First-principles data

V2Ga5 [P4/mbm] by r2SCAN => N(E_F) 0.19 per eV per atom
Cs2Te3 (100) surface [Immm], 8.8 Å thick film by PBEsol => surface formation energy 0.2 J/m²
W2Rh5Pt5 [C2/m] by r2SCAN => perceptual lightness L* 87, CIELAB a* 0.00, CIELAB b* 0.00, chroma C* 1
SnSi2S6 [C2/c] by r2SCAN => energy above hull (E_hull) 71 meV/atom, atomisation energy per atom 3.97 eV atom⁻¹, density 2.82 g/cm^3, E_form (SOC) -0.598 eV atom⁻¹
Sr2Ag3Zn [Fmmm] by r2SCAN => calculated VBM–CBM gap 0.0 eV
K2CdBr2F2 [I4/mmm] by r2SCAN+rVV10 => mean K Bader volume 19.7 Å³, mean Cd Bader volume 14.7 Å³, mean Br Bader volume 38.8 Å³, mean F Bader volume 15.1 Å³
InSiSe3 [P-31m] by r2SCAN + spin-orbit coupling => intrinsic a-axis thermopower at 900 K -533 μV K⁻¹, thermopower S (undoped, c direction, 900 K) -358 μV K⁻¹
Cs2RaBr4 [I-42d] by r2SCAN+rVV10 => ab-plane effective electron mass 0.34 m0, electron effective mass along c 0.31 m0
Sc3InN4 [C2/m] by PBEsol => lowest ω_opt(Γ) (< 0 if imaginary) 133.8 cm^-1, average κ_L at 300 K 12.70 W/m-K, average κ_L at 300 K (isotopically pure) 12.71 W/m-K
Gd3AlC [Pm-3m], biaxially strained by -1.2% in the (001) plane by PBEsol => lowest ω_opt(Γ) (< 0 if imaginary) 50.20 cm^-1
YSi2(10-10) [P6/mmm]/BaO(100) [Fm-3m] by r2SCAN+rVV10 with HSE06 band edges (remark: this method failed a lab check: a barrier's change between two metals on one substrate) => electron Schottky barrier 0.0235 eV, hole Schottky barrier 3.20 eV
MgAm2(BO3)2 [C2/m] by r2SCAN shifted to the HSE06 gap => calculated excess of the optical onset over the energy gap 0.13 eV, direct-transition absorption onset at α = 10 × 10⁴ cm⁻¹ 2.42 eV, direct contribution to the absorption coefficient at 589 nm 4.9 per μm, theoretical maximum power conversion efficiency of a 0.5 μm thick solar cell from direct absorption 25.0 %
CaPtGaSn [C2/m] by r2SCAN => Ca-3d N(E_F) per eV per Ca atom 0.25, Pt-5d N(E_F) per eV per Pt atom 0.16, Ga-4s N(E_F) per eV per Ga atom 0.043, Ga-4p N(E_F) per eV per Ga atom 0.25, Sn-5s N(E_F) per eV per Sn atom 0.049, Sn-5p N(E_F) per eV per Sn atom 0.29
InGeTe2 [Imma] by WC (remark: doubtful: it includes the strain energy of another functional's geometry) => E_f -0.2 eV atom⁻¹
Zn4Sn2SeS3Cl8 [P2/c], gap: HSE06, wavelength: 589, thickness: 500 by r2SCAN with independent particles and HSE06's gap, at long wavelengths => independent-particle refractive index in the long-wavelength limit 1.97, long-wavelength birefringence in the independent-particle approximation 0.019
La2FeGeO6 [P-1] by r2SCAN+U => C11 249 GPa, C12 119 GPa, C13 124 GPa, C22 228 GPa, C23 141 GPa, C33 262 GPa
Co2NiSi3P6 [C2], biaxially strained by +2.4% in the (010) plane by SevenNet-0 (machine-learned potential) (remark: doubtful: it relaxed to a cell whose proportions differ from the given one's by over 8%) => lowest ω_opt(Γ) (< 0 if imaginary) 48.01 cm^-1
Er2Si2O7 [C2/m], electrons as charge carriers by r2SCAN + spin-orbit coupling => Seebeck coefficient α for a doping density of 1e+18/cm³ at 300 K -405 μV K⁻¹, Seebeck coefficient α for a doping density of 1e+19/cm³ at 300 K -215 μV K⁻¹, Seebeck coefficient α for a doping density of 1e+20/cm³ at 300 K -69 μV K⁻¹
TiRu3P2 [Pmc21] by r2SCAN => Im ε_inter at ħω = 3 eV 20, Im ε_inter at ħω = 5 eV 11
SrCaPdO3 [C2/m] by r2SCAN => r2SCAN gap without SOC 0.71 eV
Lu2CuNiO5 [Pmc21] by r2SCAN+U => E_f -2.4 eV atom⁻¹
RaHCl3 [P21/c] by r2SCAN+rVV10 => calculated E_g (direct) 5.78 eV, calculated E_g^SOC 5.78 eV
BaGd2Te4 [Pnma] by r2SCAN+rVV10 => specific heat c_v at 298 K 0.178 J/(g K)
TbZnSn (10-10) surface [P63/mmc], terminated by a half layer of Tb over ZnSn by r2SCAN => Δz of surface Tb (positive away from the slab center) -0.36 Å